First-principles data

Task: estimate the r²SCAN result for Zn4GaAl (space group Pmmm, No. 47).
Answer: unscreened Drude ħω_p 10.73 eV, lowest of the three principal unscreened plasma energies 10.29 eV, lowest volume plasmon energy E_p 13.43 eV, −ε_1/ε_2 at 633 nm 1.5, percentage of solar radiation absorbed by an opaque slab 11 % and luminous transmittance T_lum for a 10 nm thin film 13 %

Task: estimate the r2SCAN+rVV10 result for the Ta2O5(111) (B-type pentoxide type)–V(110) interface.
Answer: interfacial spacing d 1.08 Å

Q: What does r2SCAN+rVV10 give for hexagonal CaAgAs(10-10) covered by P-Ti3AlC(100) (remark: this method failed a lab check: work of separation)?
A: The work per unit area to separate the interface into two free surfaces is 2.42 J m⁻².

Task: estimate the r2SCAN+rVV10 result for Sc5Te8 (space group C2/m, No. 12) (remark: metallic, and in good metals electrons carry most of the heat).
Answer: ratio of bulk to shear moduli (K/G) 2.00, longitudinal sound velocity v_L 3.51 km s⁻¹, shear-wave speed c_s 1.92 km s⁻¹, Debye velocity 2.14 km s⁻¹, Debye temp. 205 K and minimum lattice thermal conductivity 0.42 W/mK

Q: What does r2SCAN+U give for CuMg30CrO32 (space group P4/mmm)?
A: The enthalpy of formation is -2.94 eV/atom.

Q: What does GGA-PBEsol give for the (010) facet of La2WMoC3 (space group Cm, No. 8) (6.8 Å film)?
A: The specific surface energy is 1.83 J m⁻².

Q: What does r²SCAN give for Nb3S4 (space group P63/m, No. 176)?
A: The rms atomic displacement of niobium per Cartesian direction at 298 K is 0.073 Å and the rms atomic displacement of sulfur per Cartesian direction at 298 K is 0.075 Å.

Q: What does r²SCAN give for HfTi5N5 (space group C2/m, No. 12)?
A: The bare plasma frequency ω_pl is 3.62 eV, the root-mean-square Fermi velocity is 3.24 ×10⁵ m/s, the interconnect figure of merit ρλ is 14.3 ×10⁻¹⁶ Ω m², the plasma frequency along the direction where it is lowest is 2.91 eV, the ω_p,max is 3.95 eV and the resistivity × MFP along the best axis is 12.7 ×10⁻¹⁶ Ω m².

Task: estimate the r2SCAN+rVV10 result for a 2D slab of SnGeTe2 (two layers, parallel, Sn over Te).
Answer: bilayer binding energy 0.170 J m⁻²

Task: estimate the r²SCAN result for Ni2RhPt (space group I4/mmm, No. 139).
Answer: Rh quadrupolar asymmetry parameter η_Q 0.00

Task: estimate the r2SCAN, at 300 K with vibrations result for spinel MgGa2O4 (space group Fd-3m, No. 227).
Answer: vibrationally corrected r²SCAN volume at 300 K 10.47 Å3/atom

Task: estimate the r2SCAN+U result for MgCoCr4O8 (space group I-4m2, No. 119).
Answer: mean phonon frequency ⟨ω⟩ for Mg atoms 350 1/cm, mean phonon frequency ⟨ω⟩ for Co atoms 216 1/cm, mean phonon frequency ⟨ω⟩ for Cr atoms 324 1/cm and mean phonon frequency ⟨ω⟩ for O atoms 491 1/cm

Q: What does MACE-MPA-0 (machine-learned potential) give for LiIr2AgO6 (space group R3, No. 146) (+1% uniaxial strain along [11-20])?
A: The V/N is 11.0 Å3/atom.

Task: estimate the r²SCAN result for Al7P5As2 (space group I-4m2).
Answer: enthalpy of formation -0.71 eV/atom

Q: What does DD-RSH-CAM give for a Sb-site vacancy in CdGaSbSe (space group R3m, No. 160) (remark: further charges may be stable)?
A: The ε(3+/+) − E_v is 0.36 eV, the E_c − ε(3+/+) is 0.78 eV, the ε(+/−) − E_v is 0.68 eV, the E_c − ε(+/−) is 0.45 eV, the ε(−/3−) − E_v is 1.13 eV and the E_c − ε(−/3−) is 0.01 eV.

Task: estimate the r2SCAN+rVV10 result for B7O2N5F2 (space group P21, No. 4).
Answer: energy relative to competing phases 27 meV atom⁻¹

Task: estimate the r2SCAN+D3(BJ) result for substitutional Ta on the In site in CdIn2O4 (space group I41/amd, No. 141) (1 in 8) (remark: doubtful).
Answer: substitution energy E_sub -1.56 eV

Q: What does PET-OMat-S (machine-learned potential) give for Ca2Mg3Cu2 (space group C2/m)?
A: The lowest zone-center optical phonon frequency (negative if imaginary) is 83.37 1/cm.

Task: estimate the r2SCAN+rVV10 result for BaB2S4 (space group R-3, No. 148).
Answer: B–S nearest-neighbor distance 1.79 Å and Ba–S nearest-neighbor distance 3.14 Å

Q: What does r2SCAN+rVV10 give for CsNaK2I4 (space group P2/m, No. 10)?
A: The enthalpy of formation is -1.81 eV/atom.

Task: estimate the r²SCAN result for CaZn2As2 (space group P-3m1, No. 164).
Answer: large-polaron binding energy for holes 14 meV and large-polaron binding energy for electrons 13 meV

Q: What does r2SCAN+rVV10 give for Ba4As2S (space group I-42d, No. 122)?
A: The V/N is 33.8 Å3/atom.

Task: estimate the HSE06 + spin-orbit coupling result for electrons in CsCu2Sc3Te6 (space group C2/m).
Answer: thermoelectric power (TEP) at 300 K with doping of 1e+18 per cubic centimetre -523 μV/K, thermoelectric power (TEP) at 300 K with doping of 1e+19 per cubic centimetre -327 μV/K, thermoelectric power (TEP) at 300 K with doping of 1e+20 per cubic centimetre -153 μV/K and thermoelectric power (TEP) at 300 K with doping of 1e+21 per cubic centimetre -43 μV/K

Task: estimate the r²SCAN result for NaCuHfS3 (space group P21/m, No. 11).
Answer: modulus of the copper nuclear quadrupole coupling e²Qq/h 10.4 MHz, maximum copper nuclear quadrupole resonance (NQR) frequency 5.23 MHz, EFG V_zz (Hf) 5.54 ×10²¹ V/m², Hf quadrupolar asymmetry parameter η_Q 0.97, modulus of the hafnium nuclear quadrupole coupling e²Qq/h 451 MHz and maximum hafnium nuclear quadrupole resonance (NQR) frequency 86.8 MHz

Task: estimate the r²SCAN result for Sr4NiZn3 (space group Pmm2, No. 25) (remark: metallic, and in good metals electrons carry most of the heat).
Answer: ratio of bulk to shear moduli (K/G) 2.21, longitudinal sound velocity v_L 3.19 km s⁻¹, shear-wave speed c_s 1.69 km s⁻¹, Debye velocity 1.89 km s⁻¹, Debye temp. 182 K and minimum lattice thermal conductivity 0.38 W/mK

Q: What does r²SCAN give for TlPuO4 (space group P21/c, No. 14)?
A: The spacing between the uppermost valence band and the next one of like spin is 0.06 eV.

Task: estimate the r2SCAN+rVV10 with HSE06 band edges result for Cmc21 BaZnF4(110) on C2/c Nb2O5(100).
Answer: valence band step from Nb2O5 to BaZnF4 -1.01 eV and conduction band step from Nb2O5 to BaZnF4 2.05 eV

Q: What does r2SCAN0 give for Ba35ZnO36 (space group Cm, No. 8)?
A: The magnetic moment per atom is 0.00 μB/atom.

Q: What does r²SCAN give for WRh5 (space group Amm2, No. 38)?
A: The mean Bader effective charge Q_B of W is 0.97 e and the mean Bader effective charge Q_B of Rh is -0.19 e.

Q: What does r2SCAN with HSE06 band edges give for Mg on Ga's site in CuZn2GaS4 (space group I-42m)?
A: The ε(0/−) − E_v is 0.11 eV and the E_c − ε(0/−) is 2.52 eV.

Task: estimate the r2SCAN+rVV10 result for C10H26Cl2N6NiO8 (space group P-1).
Answer: spacing between the uppermost valence band and the next one of like spin 0.09 eV and E_VBM − E_VBM(opposite spin) 0.23 eV

Task: estimate the r2SCAN + spin-orbit coupling result for Cu3TaTe3Se (space group R3m, No. 160) (remark: The undoped crystal's own electrons and holes change the coefficient by 10 μV/K or more up to 10¹⁸ per cm³ at 900 K, and the second set's often at heavier doping and lower temperature too. Those values hang on the gap, and on giving electrons and holes the same relaxation time. r2SCAN usually makes a gap too narrow. HSE06 gives these bands a gap of 1.60 eV).
Answer: intrinsic thermopower at 600 K 397 μV/K and intrinsic thermopower at 900 K 262 μV/K